Calculated properties

With r2SCAN+rVV10, we obtain for amorphous Al88Si12 oxynitride with 16% N (remark: a learned potential made the glass) a lattice vibrational entropy at 300 K of 1.53 k_B per atom and a zero point energy E$_{ZP}$ of 94.0 meV atom⁻¹.
Calculations on amorphous Fe67Co18Nb8P7 with DFT (r2SCAN) (remark: a learned potential made the glass) yield a lattice vibrational entropy at 300 K of 3.54 k_B per atom and a zero point energy E$_{ZP}$ of 37.5 meV atom⁻¹.